Computed values

KScSe2 (space group P-3m1) was studied in r²SCAN+D3(BJ), where its cell volume V equals 103.3 Å³ and its number of formula units Z equals 1.